NiPd6Al (Cmmm) / r2SCAN + spin-orbit coupling / μ_orb of Ni (spins ∥ c) 0.082 μ_B